Formula; Symmetry; Functional; Energy difference between the first and second conduction bands [eV]; Hole effective mass mh* [m₀]; Effective hole mass for density of states calculations [m₀]; NV (300 K) [per cm³]; Energy separation between the two highest valence bands [eV]
KLi2LaCl6; R3, No. 146; r²SCAN+rVV10; 0.04; 5.8; 9.1; 6.9e+20; 0.00